the CsCl-type TbMg(110)/rhombohedral La$_{4}$Ti$_{3}$O$_{12}$(10-14) interface, coincidence cell 4 was studied in r2SCAN+rVV10, where its shortest distance across the interface equals 2.06 Å and its potential step due to the interface dipole equals 0.962 eV.
the columbite-type CaNb$_{2}$O$_{6}$(010)/rhombohedral BiAlO$_{3}$(11-20) interface was studied in r2SCAN+rVV10, where its shortest distance across the interface equals 1.88 Å.
Within r2SCAN+rVV10, the anti-ThCr2Si2-type Gd$_{2}$BiO$_{2}$(001)/cubic Li$_{2}$AgSb(110) interface is found to have a shortest distance across the interface of 3.06 Å and a potential step due to the interface dipole of -0.176 eV.
Within r2SCAN+rVV10, the 3C-Ag(111)/tetragonal NbAs(001) interface is found to have a shortest distance across the interface of 2.77 Å.
the cubic ZnAl$_{2}$O$_{4}$(111)/rhombohedral La$_{4}$Ti$_{3}$O$_{12}$(0001) interface was studied in r2SCAN+rVV10, where its shortest distance across the interface equals 1.81 Å.
Within r2SCAN+rVV10, the face-centered cubic Au(111)/orthorhombic Sr$_{2}$Si(100) interface is found to have a shortest distance across the interface of 2.40 Å and a potential step due to the interface dipole of 2.91 eV.
P-6m2 ZrTe(10-10) on Pm-3m Fe4N(100) was studied in r2SCAN+rVV10, where its shortest distance across the interface equals 2.65 Å and its work function of ZrTe minus that of Fe$_{4}$N equals 0.40 eV.
P63/mmc Cr2AlC(0001) on Pnma SrIn2O4(001) was studied in r2SCAN+rVV10, where its shortest distance across the interface equals 1.92 Å and its potential step due to the interface dipole equals 1.44 eV.
Within r2SCAN+rVV10, the L12 VRh$_{3}$(100)/orthorhombic Sb$_{2}$S$_{3}$(100) interface is found to have a shortest distance across the interface of 2.27 Å and a potential step due to the interface dipole of -0.414 eV.
Within r2SCAN+rVV10, the hexagonal Co(10-11)/hexagonal Si$_{3}$N$_{4}$(10-10) interface is found to have a shortest distance across the interface of 2.07 Å and a potential step due to the interface dipole of -0.484 eV.
the cubic MgAu(110)/cubic CrN(100) interface was studied in r2SCAN+rVV10, where its shortest distance across the interface equals 2.21 Å and its potential step due to the interface dipole equals 0.21 eV.
Within r2SCAN+rVV10, the cubic BaS(100)/SiO$_{2}$(001) [P4$_{1}$2$_{1}$2] interface is found to have a shortest distance across the interface of 2.09 Å.
R-3m PdCoO2(01-15) deposited on I222 Ag2BaSnSe4(010) was studied in r2SCAN+rVV10, where its shortest distance across the interface equals 2.39 Å and its potential step due to the interface dipole equals -0.75 eV.
Within r2SCAN+rVV10, the monoclinic Ir$_{4}$Si$_{5}$(001)/orthorhombic Sb$_{2}$S$_{3}$(100) interface is found to have a shortest distance across the interface of 2.10 Å and a potential step due to the interface dipole of -0.64 eV.
Within r2SCAN+rVV10, the cubic ScAl$_{3}$(100)/α-Ge$_{3}$N$_{4}$(10-10) interface, coincidence cell 2 is found to have a shortest distance across the interface of 1.84 Å and a potential step due to the interface dipole of -0.594 eV.
Within r2SCAN+rVV10, the face-centered cubic Au(100)/tetragonal BaTiO$_{3}$(100) interface is found to have a shortest distance across the interface of 2.51 Å and a potential step due to the interface dipole of 0.825 eV.